Computed values

Crystal & Symmetry & Functional & Result \\
\hline
tetragonal ordered In0.5Ga0.5Bi & I-42d & HSE06 & cell volume (16 atoms) 561.1 Å³ \\
orthorhombic AgCdInS3 & C222_1 & HSE06 & unit cell volume 600.0 Å³; number of formula units Z 4; volume per atom 25.00 Å³ \\
orthorhombic CuNbF8 & Cmmm & r²SCAN+rVV10 & conventional cell volume 241.2 Å³; number of atoms in the cell 20; volume per atom 12.06 Å³ \\
trigonal Zr4In2BO & P-3m1 & RPBE & volume of the unit cell (Z = 1) 154.4 Å³ \\
orthorhombic WTiSi2 & Imm2 & PBEsol & volume of the conventional unit cell (Z = 2) 115.4 Å³ \\
rhombohedral LuAl(BO3)2 & R-3 & PBE & conventional cell volume (hexagonal axes, Z = 3) 292.8 Å³ \\
zinc-blende boron phosphide & F-43m & PBEsol & volume of the conventional unit cell (8 atoms) 92.37 Å³ \\
hexagonal NbAg2 & P6/mmm & PBEsol & unit cell volume (3 atoms) 49.99 Å³; volume per atom 16.66 Å³ \\
trigonal TiMo3N4 & P-3m1 & LDA & volume of the unit cell 76.48 Å³; number of formula units Z 1 \\
hexagonal PtAg & P6_3/mmc & MACE-MPA-0 (machine-learned potential) & volume of the conventional unit cell (Z = 2) 65.75 Å³ \\
triclinic C9H17NO3 & P-1 & r²SCAN+rVV10 & unit cell volume 457.2 Å³; number of atoms in the cell 60 \\
tetragonal Al2AsP & P-4m2 & r²SCAN & cell volume V 86.71 Å³; number of formula units Z 1 \\
hexagonal ordered CaMg1.5Zn0.5 & P6_3/mmc & MACE-MPA-0 (machine-learned potential) & unit-cell volume (12 atoms) 313.1 Å³ \\
monoclinic PbGa2O4 & Cc & PET-OMat-S (machine-learned potential) & unit cell volume (28 atoms) 443.6 Å³ \\
monoclinic Pb2Sn2HgTe5 & Cm & PBEsol & unit cell volume 633.9 Å³; number of atoms in the cell 20; volume per atom 31.70 Å³ \\
AgCuBi2S2Te2 & C2 & r²SCAN & volume of the unit cell (Z = 2) 478.4 Å³ \\
Co4Sn & R-3m & r²SCAN & unit cell volume (hexagonal axes) 202.8 Å³; number of formula units Z 3 \\
HfV3Pt4 & I4mm & PET-OMAD-S (machine-learned potential) & cell volume V (Z = 2) 241.0 Å³ \\
tetragonal LaNiGa3 & I4mm & r²SCAN & conventional cell volume 187.3 Å³; number of formula units Z 2 \\
trigonal InGaN2 & P3m1 & PBEsol & cell volume V 54.27 Å³; number of formula units Z 1 \\
orthorhombic calcium metaborate (CaB2O4) & Pbcn & r²SCAN & unit cell volume (Z = 4) 307.4 Å³; volume per atom 10.98 Å³ \\
orthorhombic TaNSe & Pmmn & B3LYP & volume of the unit cell (Z = 2) 187.3 Å³; volume per atom 31.21 Å³ \\
rhombohedral ordered In0.2Ga0.8P0.2As0.8 & R3m & PBEsol & cell volume V (hexagonal axes) 696.2 Å³; number of atoms in the cell 30; volume per atom 23.21 Å³ \\
rhombohedral RbNa2LaI6 & R3 & WC & unit cell volume (hexagonal axes, 30 atoms) 1284 Å³ \\